First-principles data

rutile GeO2 (P42/mnm) by r²SCAN → Debye average elastic wave velocity (vm) 5.33 km/s, maximum sound velocity over all directions 9.71 km/s, lowest elastic wave velocity along any direction 3.38 km/s, characteristic acoustic impedance of the polycrystalline material 52.9 MRayl, minimum lattice thermal conductivity at 300 K (Cahill model) 1.61 W m-1 K-1